Calculated properties

When Cs1 Te3 Tl1 (P2$_1$/c, #14) is calculated with hybrid DFT (HSE06), the calculated least direct gap is 1.28 eV. We ran hybrid DFT (HSE06) on Ag1 P1 Sr1 (P6$_3$/mmc, #194) and found that its calculated least direct gap is 0.61 eV and its density is 5.32 g/cm³.